Simulation summary

Task: estimate the r2SCAN result for TlBa2NpF8 (No. 119).
Answer: atomic volume 19 A^3/atom

Task: estimate the r2SCAN+rVV10 with HSE06 band edges result for the BaPbO3(110)/CaCrO4(110) heterojunction.
Answer: ΔEv (BaPbO3 relative to CaCrO4) 1.59 eV and ΔEc (BaPbO3 relative to CaCrO4) -1.45 eV

Q: What does r2SCAN + SOC give for electrons as charge carriers in beta-NaCaAlF6?
A: The Seebeck coefficient α for a doping density of 1e+18/cm³ at 300 K is -423 uV/K, the Seebeck coefficient α for a doping density of 1e+19/cm³ at 300 K is -231 uV/K and the Seebeck coefficient α for a doping density of 1e+20/cm³ at 300 K is -78 uV/K.

Task: estimate the r2SCAN+rVV10 result for zirconium monotelluride (No. 129).
Answer: mean atoms-in-molecules (AIM) basin volume for Zr 17.6 Å^3 and mean atoms-in-molecules (AIM) basin volume for Te 32.9 Å^3

Q: What does r2SCAN give for the (100) surface plane of Cd2GeAs4 (No. 62) (outermost layer As, subsurface Cd2As)?
A: The surface energy per unit area is 0.5 J m⁻².

Q: What does r2SCAN give for Fe2RhCu (No. 65)?
A: The Fe-site Vzz is -3.20 ×10²¹ V/m², the ηQ(Fe) is 0.66, the Rh-site Vzz is -3.35 ×10²¹ V/m², the ηQ(Rh) is 0.03, the Cu-site Vzz is -2.44 ×10²¹ V/m² and the ηQ(Cu) is 0.06.

Task: estimate the r2SCAN+rVV10 result for melt-quenched amorphous Al0.57Si0.43O0.703N0.675 (remark: a learned potential made the glass; this method failed its lab check; its conductivities tend to be low).
Answer: thermal conductivity at 100 K from Allen-Feldman theory 0.521 W/(m K), thermal conductivity at 150 K from Allen-Feldman theory 0.831 W/(m K), thermal conductivity at 200 K from Allen-Feldman theory 1.07 W/(m K), thermal conductivity at 250 K from Allen-Feldman theory 1.24 W/(m K), thermal conductivity at 400 K from Allen-Feldman theory 1.55 W/(m K) and thermal conductivity at 500 K from Allen-Feldman theory 1.65 W/(m K)

Q: What does HSE06 + SOC give for electrons in C16H16I2O14Zn2 (C2) (remark: The electrons are so heavy that they may hop rather than move in bands, which the calculation assumes)?
A: The Seebeck coefficient α for a doping density of 1e+18/cm³ at 600 K is -720 uV/K, the Seebeck coefficient α for a doping density of 1e+19/cm³ at 600 K is -522 uV/K, the Seebeck coefficient α for a doping density of 1e+20/cm³ at 600 K is -322 uV/K and the Seebeck coefficient α for a doping density of 1e+21/cm³ at 600 K is -104 uV/K.

Task: estimate the BEEF-vdW result for ordered ScSi0.25Ge0.75 (No. 8) (remark: doubtful: it includes the strain energy of another functional's geometry).
Answer: formation energy from the elements -0.8 eV/atom

Task: estimate the r2SCAN+rVV10 result for a film of SrMg2N2(0001) on InSb(111)A.
Answer: work of separation 0.81 J m⁻², minimum interfacial distance 2.32 Å and interfacial dipole shift -1.19 eV

Q: What does r2SCAN give for chromium(III) selenide (No. 163)?
A: The phonon free energy at 50 K is 33 meV per atom, the phonon free energy at 100 K is 29 meV per atom, the phonon free energy at 200 K is 12 meV per atom, the phonon free energy at 298 K is -16 meV per atom, the phonon free energy at 600 K is -144 meV per atom and the phonon free energy at 1000 K is -374 meV per atom.

Q: What does PBEsol give for B2AsSb (R3m) (-3% uniaxial strain along [1-100])?
A: The atomic volume is 15 A^3/atom.

Q: What does r2SCAN+rVV10 give for a film of Cr2AlC(0001) on SrTl(111)?
A: The work of separation is 2.59 J m⁻², the minimum interfacial distance is 2.80 Å and the work function difference (Cr2AlC minus SrTl) is 1.15 eV.

Task: estimate the r2SCAN result for GaSbO4 (I41md).
Answer: volumetric mass density 6.58 g cm⁻³, E_hull (compound itself excluded from the hull) -102 meV per atom and cohesive energy (E_coh) 4.59 eV/atom
In experiments on GaSbO4 (tetragonal, P42/mnm), the density is 6.54 g/cm³ (powder, experimental density).

Task: estimate the PBEsol result for CaSiSeO6 (No. 149) (lattice fixed to that of CaGeSeO6).
Answer: calculated energy gap 2.5 eV

Task: estimate the r2SCAN+rVV10 result for CuSBr (No. 164).
Answer: unscreened plasma energy of the conduction electrons 2.16 eV, lowest unscreened intraband plasma energy over electric-field directions 1.45 eV, lowest plasmon energy ħω_pl 2.14 eV, above-plasmon transparency window width 0.07 eV, plasmonic figure of merit −ε′/ε″ at 633 nm 1.9 and solar absorptance αs (opaque) 48 %

Q: What does r2SCAN+rVV10 shifted to the HSE06 gap give for Y2SnCl8 (C2/m)?
A: The long-wavelength index of refraction is 1.99, the electronic dielectric constant is 3.96, the refractive index at 589 nm is 2.05, the zero-frequency electronic birefringence Δn(0) is 0.143, the optical anisotropy Δn (589 nm) is 0.160 and the Abbe number (νd) is 22.

Q: What does r2SCAN+DMFT at 600 K with a fixed double counting give for FeNiP (No. 189)?
A: The relative DMFT spectral weight of the magnetic ions at the poorer gap edge (taken as 0 for no gap or a gap set by a wide band) is 0.00 % and the site-averaged persistent magnetic moment μ_Fe in DMFT is 1.07 μ_B.

Task: estimate the r2SCAN+rVV10 result for P63/mmc Ti(0001) on R-3m YOF(0001), fit 2.
Answer: minimum interfacial distance 2.12 Å and interfacial dipole shift 2.07 eV

Q: What does r2SCAN give for NiCu5Al2 (No. 55)?
A: The R(450 nm) is 49 %, the R(550 nm) is 56 %, the R(633 nm) is 67 % and the R(650 nm) is 69 %.

Task: estimate the r2SCAN with HSE06 band edges result for substitutional Al on the Mg site in Li2MgBr4 (No. 65) (remark: further charges may be stable).
Answer: ZPL position for hole capture by a center of charge -1 4.25 eV, relaxation energy E_rel (hole capture, initial charge -1) 1.45 eV, ⟨ħω⟩ (h⁺ capture, initial q = -1) 17 meV, lower bound on the Huang–Rhys factor S for hole capture in charge state -1 83.3, classical activation energy for non-radiative capture of a hole by the defect with charge -1 1.35 eV and luminescence peak if a centre of charge -1 captures a hole radiatively 2.80 eV

Q: What does r2SCAN+U+rVV10 give for NaMnSn2Cl8 (No. 10)?
A: The DOS at the Fermi level is 0.28 per eV per atom.

Q: What does r2SCAN+rVV10 give for Ba2Ca2As2O (No. 139)?
A: The me* is 0.23 m0.

Task: estimate the r2SCAN+rVV10 result for Na(110) on B-ended ScB2(11−21) (aluminium diboride structure).
Answer: work of separation 1.65 J m⁻², Wad (capped at 2γ_metal) 0.53 J m⁻², Young contact angle θY 0 degrees and interface spacing 1.85 Å

Task: estimate the r2SCAN+rVV10 result for Cs2NpBr2Cl4 (No. 139).
Answer: energy above hull (E_hull) 6 meV per atom, cohesive energy (E_coh) 3.87 eV/atom, volumetric mass density 4.40 g cm⁻³ and heat of formation with spin-orbit effects included -2.237 eV/atom

Q: What does GW (G0W0@r2SCAN) give for SrSF (No. 64)?
A: The calculated energy gap is 3.9 eV.

Q: What does TASK give for Hf2NbAl (No. 63)?
A: The calculated energy gap is 0.0 eV.

Q: What does DD-RSH-CAM give for Cd on Ga's site in β-Ga2O3 (C2/m) (site 4i at 0.34 0 0.19)?
A: The 0–0 transition energy for electron capture starting from charge state 0 is 3.56 eV, the relaxation energy for electron capture in charge state 0 is 1.37 eV, the average vibrational quantum for electron capture by a centre of charge 0 is 52 meV, the lower bound on the HR factor for electron capture at charge 0 is 26.6, the classical barrier for electron capture by multiphonon emission at a center of charge 0 is 0.88 eV and the free-to-bound emission peak (radiative electron capture, initial q = 0) is 2.19 eV.

Task: estimate the r2SCAN+U result for Li5CrBr4Cl4 (Cmmm).
Answer: asymptotic Curie temperature -3.4 K

Q: What does r2SCAN+U give for α-MnMoO4-type CrVO4 (C2/m)?
A: The elastic stiffness constant C11 is 239 GPa, the elastic stiffness constant C12 is 130 GPa, the elastic stiffness constant C13 is 114 GPa, the elastic stiffness constant C22 is 237 GPa, the elastic stiffness constant C23 is 106 GPa and the elastic stiffness constant C33 is 299 GPa.

Task: estimate the RS-DDH result for Rb2TlInBr4 (No. 10).
Answer: calculated direct band gap 4.545 eV

Task: estimate the r2SCAN result for LaYb4O(BO3)3 (No. 8).
Answer: La-site Vzz 10.9 ×10²¹ V/m², ηQ(La) 0.91, La quadrupolar coupling magnitude 54.3 MHz and highest ν_NQR(La) 10.6 MHz